Computed values

With DFT-PBE, we obtain for Lu2O2Te (space group I4/mmm, #139) a total magnetic moment per atom of 0.0 μB/atom. With r2SCAN+rVV10, we obtain for MnK3Cl5 (space group P6_3/mcm, #193) a total magnetic moment per atom of 0.0 μB/atom. With DFT-r2SCAN, we obtain for HgMgSiTe4 (space group I-4, #82) a total magnetic moment per atom of 0.0 μB/atom. Calculations on MgS2 (space group P-42_1m, #113) with DFT-r2SCAN yield a total magnetic moment per atom of 0.0 μB/atom. Calculations on Zn5Sb2Br4 (space group C2, #5) with r2SCAN+rVV10 yield a total magnetic moment per atom of 0.0 μB/atom. With HSE06+D3, we obtain for Hg3AsTe4I (space group P63mc) a total magnetic moment per atom of 0.0 μB/atom. With DFT-PBEsol, we obtain for AlAsO4 (aluminum orthoarsenate) (space group Pnma, #62) a total magnetic moment per atom of 0.0 μB/atom. With DFT-r2SCAN, we obtain for PbSiAs2 (space group I-42d, #122) a total magnetic moment per atom of 0.0 μB/atom. With r2SCAN+rVV10, we obtain for InSb2Se4Br (space group C2/m) a total magnetic moment per atom of 0.0 μB/atom. With r2SCAN+rVV10, we obtain for orthorhombic CZGeS a total magnetic moment per atom of 0.0 μB/atom. Calculations on TlGaBr2F2 (space group P4/mmm) with DFT-r2SCAN yield a total magnetic moment per atom of 0.0 μB/atom. With DFT-r2SCAN, we obtain for PuLuO4 (space group P4/mmm, #123) (remark: the magnetic order is undecided) a total magnetic moment per atom of 0.5 μB/atom. Calculations on Na2PdCl4 (disodium tetrachloropalladate) (space group C2/m, #12) with r2SCAN+rVV10 yield a total magnetic moment per atom of 0.0 μB/atom. With r2SCAN+U, we obtain for Fe2O3 (space group P42/ncm) a total magnetic moment per atom of 0.0 μB/atom. In the lab, Fe2O3 (γ, spinel, Fd-3m) shows a saturation moment per atom of 0.46 μB. With DFT-PBE, we obtain for BeCsF3 (space group Pnma, #62) a total magnetic moment per atom of 0.0 μB/atom. Calculations on CuLu2TlS4 (space group Cmcm, #63) with r2SCAN+rVV10 yield a total magnetic moment per atom of 0.0 μB/atom. Calculations on CoRb2O3 (space group Cmcm, #63) with r2SCAN+rVV10 yield a total magnetic moment per atom of 0.0 μB/atom. Calculations on SmNiO3 (samarium nickel oxide) (space group Pnma, #62) with r2SCAN+U (remark: 4f moments left out) yield a total magnetic moment per atom of 0.2 μB/atom. Calculations on HgBiI5 (space group P4/n, #85) with r2SCAN+rVV10 yield a total magnetic moment per atom of 0.0 μB/atom. Calculations on SnCdF4 (space group Pc, #7) with r2SCAN+rVV10 yield a total magnetic moment per atom of 0.0 μB/atom. Calculations on U3BC3 (space group P4/mmm, #123) with DFT-r2SCAN yield a total magnetic moment per atom of 0.0 μB/atom. Calculations on CaBa3OCl6 (space group P6_3mc, #186) with r2SCAN+rVV10 yield a total magnetic moment per atom of 0.0 μB/atom. With DFT-r2SCAN, we obtain for MgLi14O8 (space group Imm2, #44) a total magnetic moment per atom of 0.0 μB/atom. Calculations on In2AgTe4 (space group I-4, #82) with r2SCAN+rVV10 yield a total magnetic moment per atom of 0.0 μB/atom. Calculations on Ge2Sb2Te2Se3 (space group P-3m1, #164) with r2SCAN+D4 yield a total magnetic moment per atom of 0.0 μB/atom. With DFT-r2SCAN, we obtain for CaLaFeO4 (space group I4mm) a total magnetic moment per atom of 0.0 μB/atom. With r2SCAN+rVV10, we obtain for Cu4Li3S4 (space group P2/m, #10) a total magnetic moment per atom of 0.0 μB/atom. With DFT-r2SCAN, we obtain for MoP (space group P-6m2) a total magnetic moment per atom of 0.0 μB/atom. With DFT-r2SCAN, we obtain for Mg3B4 (space group P6/mmm, #191) a total magnetic moment per atom of 0.0 μB/atom. With DFT-HSE06, we obtain for WHg2Te2O8 (space group C2/c, #15) a total magnetic moment per atom of 0.0 μB/atom. With DFT-PBE, we obtain for Sc5Pt2 (space group C2/c) a total magnetic moment per atom of 0.0 μB/atom. Calculations on Sn2PtMn5 (space group Amm2, #38) with DFT-r2SCAN yield a total magnetic moment per atom of 0.0 μB/atom.